Within PBEsol+DMFT, Pd2Ni (P-1, #2) is found to have a largest lasting moment of a d shell in the paramagnet of 0.679 μB and a largest instantaneous moment of a d shell of 1.064 μB.